First-principles data

r²SCAN run on Hf3NiPd2GaAl2 in Amm2 finished: hull distance = 10 meV per atom, cohesive energy of the solid = 5.39 eV per atom, N(EF) = 0.24 per eV per atom, bare linear specific-heat coefficient γb = 5.04 mJ/(mol K²), ρ = 10.34 g/cc, formation energy E_f calculated with spin–orbit coupling (SOC) = -0.728 eV per atom
r²SCAN run on LaBS3 in Pna2_1 finished: heat capacity at constant volume (50 K) = 28.0 J/(mol K), heat capacity at constant volume (100 K) = 60.0 J/(mol K), heat capacity at constant volume (200 K) = 89.0 J/(mol K), heat capacity at constant volume (298 K) = 102.5 J/(mol K), heat capacity at constant volume (600 K) = 117.0 J/(mol K), heat capacity at constant volume (1000 K) = 121.5 J/(mol K)
r2SCAN+rVV10 run on GeSbTe glass (atomic ratio Ge:Sb:Te = 17:11:72) (remark: a learned potential made the glass) finished: vibrational entropy at 300 K = 5.92 k_B per atom, zero-point vibrational energy = 18.5 meV per atom
r²SCAN run on silver vanadium telluride (Ag3VTe4) in P-43m finished: average linear thermal expansion coefficient at 300 K = 13.12 ppm/K, heat-capacity-weighted average of the mode Grüneisen parameters at 300 K = 0.651, isobaric heat capacity Cp at T = 300 K = 193.92 J/(mol K), absolute entropy at 298.15 K = 356.24 J/(mol K)
r²SCAN run on hafnium zirconium titanium nitride (Hf2ZrTiN4) in P2/m finished: hull distance = 63 meV per atom, cohesive energy of the solid = 7.17 eV per atom, N(EF) = 0.35 per eV per atom, bare linear specific-heat coefficient γb = 6.64 mJ/(mol K²), ρ = 10.17 g/cc, formation energy E_f calculated with spin–orbit coupling (SOC) = -1.885 eV per atom
r2SCAN+rVV10 run on Rb3PS4 in Pnma finished: phonon contribution to the entropy (T = 50 K) = 55.2 J/(mol K), phonon contribution to the entropy (T = 100 K) = 128.0 J/(mol K), phonon contribution to the entropy (T = 200 K) = 229.6 J/(mol K), phonon contribution to the entropy (T = 298 K) = 298.4 J/(mol K), phonon contribution to the entropy (T = 600 K) = 430.4 J/(mol K), phonon contribution to the entropy (T = 1000 K) = 530.4 J/(mol K)
r2SCAN+U run on Ni3V(PO4)4 in Pm finished: hull distance = 107 meV per atom, N(EF) = 0.07 per eV per atom, bare linear specific-heat coefficient γb = 3.8 mJ/(mol K²), ρ = 3.83 g/cc
r²SCAN run on Y10Si3Sb3 in P-62m finished: hull distance = 33 meV per atom, cohesive energy of the solid = 4.85 eV per atom, N(EF) = 0.62 per eV per atom, bare linear specific-heat coefficient γb = 23.2 mJ/(mol K²), ρ = 5.30 g/cc, formation energy E_f calculated with spin–orbit coupling (SOC) = -0.924 eV per atom
r²SCAN run on strontium magnesium germanide (Sr3Mg4Ge4) in Immm finished: hull distance = 14 meV per atom, cohesive energy of the solid = 3.10 eV per atom, N(EF) = 0.10 per eV per atom, bare linear specific-heat coefficient γb = 2.5 mJ/(mol K²), ρ = 4.05 g/cc
r²SCAN run on TiMn6Sn6 intermetallic in P6/mmm finished: hull distance = 44 meV per atom, cohesive energy of the solid = 3.42 eV per atom, N(EF) = 0.85 per eV per atom, bare linear specific-heat coefficient γb = 26.1 mJ/(mol K²), ρ = 7.52 g/cc, formation energy E_f calculated with spin–orbit coupling (SOC) = -0.061 eV per atom
PBEsol+DMFT run on Nb2AlSiGe in Imm2 finished: Sommerfeld coefficient γ = 5.915 mJ/(mol K²)
r²SCAN run on lanthanum gallium oxide (La3GaO) in P4/mmm finished: hull distance = 103 meV per atom, cohesive energy of the solid = 4.92 eV per atom, N(EF) = 0.92 per eV per atom, bare linear specific-heat coefficient γb = 10.85 mJ/(mol K²), ρ = 6.84 g/cc
PBEsol+DMFT run on lanthanum titanium germanide (LaTiGe) in P4/nmm, (100) face, film 4.1 angstroms in thickness finished: Sommerfeld coefficient γ = 31.08 mJ/(mol K²)
r²SCAN run on vanadium chromium zinc carbide (V2Cr4Zn3C3) in C2/c finished: hull distance = 116 meV per atom, cohesive energy of the solid = 4.34 eV per atom, N(EF) = 0.53 per eV per atom, bare linear specific-heat coefficient γb = 15.0 mJ/(mol K²), ρ = 6.52 g/cc
a learned potential, harmonic, at constant volume, without any electrons' part, on a structure that the potential relaxed and DFT didn't run on magnesium titanium nitride (MgTi4N5) in Immm finished: constant-volume heat capacity CV at 298 K (MLIP, harmonic approximation) = 178 J/(mol K)
r²SCAN run on Ba3Pd3Pt intermetallic in C2/m finished: hull distance = 100 meV per atom, cohesive energy of the solid = 4.04 eV per atom, N(EF) = 0.37 per eV per atom, bare linear specific-heat coefficient γb = 6.16 mJ/(mol K²), ρ = 7.78 g/cc, formation energy E_f calculated with spin–orbit coupling (SOC) = -0.586 eV per atom
r²SCAN run on SrSi2-type BaSi2 finished: wavenumber of the lowest-lying optical phonon at the Brillouin zone centre (negative if imaginary) = 58.54 cm⁻¹, average linear thermal expansion coefficient at 300 K = 11.36 ppm/K, heat-capacity-weighted average of the mode Grüneisen parameters at 300 K = 1.313, isobaric heat capacity Cp at T = 300 K = 69.54 J/(mol K), absolute entropy at 298.15 K = 96.06 J/(mol K); vs lab value: BaSi2 (Pnma): linear thermal expansion coefficient 8.4 10⁻⁶/K (300 to 1373 K)
PBEsol+DMFT run on cobalt boride (CoB) in Pnma finished: Sommerfeld coefficient γ = 0.612 mJ/(mol K²); vs lab value: Sommerfeld coefficient 0.66 mJ/(mol K²)
r²SCAN run on Ca2Ru2Si2C in C2/m finished: hull distance = 24 meV per atom, cohesive energy of the solid = 5.44 eV per atom, N(EF) = 0.35 per eV per atom, bare linear specific-heat coefficient γb = 5.88 mJ/(mol K²), ρ = 4.80 g/cc
r²SCAN run on LaHfNi10 in Pmmm finished: hull distance = 38 meV per atom, cohesive energy of the solid = 4.98 eV per atom, N(EF) = 0.71 per eV per atom, bare linear specific-heat coefficient γb = 20.2 mJ/(mol K²), ρ = 9.50 g/cc, formation energy E_f calculated with spin–orbit coupling (SOC) = -0.246 eV per atom
r²SCAN run on PdIn finished: ΔV/V on formation from the elements = -15.4 %, formation energy relative to the pure elements = -110.6 kJ/mol, formation energy relative to competing phases = 0.132 kJ/mol
r²SCAN run on SmCuIn intermetallic in P-62m finished: hull distance = 0.0 meV per atom, N(EF) = 0.50 per eV per atom, bare linear specific-heat coefficient γb = 3.57 mJ/(mol K²), ρ = 8.37 g/cc
r²SCAN run on magnesium indium nitride (Mg2InN) in P6_3/mmc finished: hull distance = 52 meV per atom, cohesive energy of the solid = 3.22 eV per atom, N(EF) = 0.26 per eV per atom, bare linear specific-heat coefficient γb = 2.40 mJ/(mol K²), ρ = 4.34 g/cc
r2SCAN, harmonic run on silver zirconium telluride (Ag3ZrTe4) in P-43m finished: upper-to-lower edge frequency ratio of the lowest phonon band gap (r2SCAN, 1 if no gap) = 1.2, r2SCAN-calculated energy of zero-point motion = 19.1 meV per atom, vib. entropy (298 K, r2SCAN) = 382.4 J/(mol K)
harmonic phonons in HSE06 (as a correction to r2SCAN's) run on Zn2SnSiAs4 in I-4 finished: lattice vibrational entropy at 298 K from HSE06 harmonic phonons = 261.6 J/(mol K), lattice heat capacity at 298 K from HSE06 harmonic phonons = 184.0 J/(mol K), first phononic band gap edge ratio ω_top/ω_bottom from HSE06 (1 when there is no gap) = 1.47, maximum HSE06 phonon frequency at Γ (no NAC) = 386 cm⁻¹, wavenumber of the largest imaginary mode at the HSE06 level (written as negative, 0 if absent) = 0 cm⁻¹, lowest HSE06 optical phonon frequency at Γ (negative if imaginary) = 72 cm⁻¹
r2SCAN, quasi-harmonic to first order, at constant pressure, with the electrons' part, if any run on strontium niobium oxide (SrNb8O14) in Pbam finished: Cp(300 K) from r2SCAN = 451 J/(mol K)
r²SCAN run on TaCu4Au5 intermetallic in P4/mmm finished: hull distance = 22 meV per atom, cohesive energy of the solid = 4.12 eV per atom, N(EF) = 0.36 per eV per atom, bare linear specific-heat coefficient γb = 8.5 mJ/(mol K²), ρ = 15.63 g/cc, formation energy E_f calculated with spin–orbit coupling (SOC) = -0.068 eV per atom
PBEsol+DMFT run on niobium platinum silicide (NbPtSi) in P6_3mc, same cell size and shape as HfPtSi finished: Sommerfeld coefficient γ = 11.043 mJ/(mol K²)
r²SCAN run on Rh2ZnGa2 in P4/mbm finished: hull distance = 74 meV per atom, cohesive energy of the solid = 4.16 eV per atom, N(EF) = 0.35 per eV per atom, bare linear specific-heat coefficient γb = 4.15 mJ/(mol K²), ρ = 9.37 g/cc
r2SCAN+rVV10 run on ZrSnPo in P4/nmm finished: hull distance = 0.0 meV per atom, cohesive energy of the solid = 4.60 eV per atom, N(EF) = 0.18 per eV per atom, bare linear specific-heat coefficient γb = 1.29 mJ/(mol K²), ρ = 9.09 g/cc, formation energy E_f calculated with spin–orbit coupling (SOC) = -0.578 eV per atom
r²SCAN run on HfNF in P21/c finished: heat capacity at constant volume (50 K) = 10.5 J/(mol K), heat capacity at constant volume (100 K) = 27.6 J/(mol K), heat capacity at constant volume (200 K) = 47.7 J/(mol K), heat capacity at constant volume (298 K) = 58.2 J/(mol K), heat capacity at constant volume (600 K) = 69.6 J/(mol K), heat capacity at constant volume (1000 K) = 72.9 J/(mol K)
r2SCAN+U run on lanthanum titanium oxide (La5Ti5O17) in Pnnm finished: hull distance = 9 meV per atom, N(EF) = 0.07 per eV per atom, bare linear specific-heat coefficient γb = 4.3 mJ/(mol K²), ρ = 5.86 g/cc